First-principles data

At the a photovoltaic cell's simulation (drift-diffusion, with HSE06's gap and AMSET on r²SCAN's bands) level, orthorhombic AlGa2As3 (Imm2) (light: lamp, lifetime: 1, gap: HSE06, bands: semilocal) shows a PV cell efficiency (lamp illumination) of 31.1 %, a Voc (lamp illumination) of 0.86 V, a Jsc/Pin under the lamp of 458 mA/W and a FF (lamp illumination) of 79 %.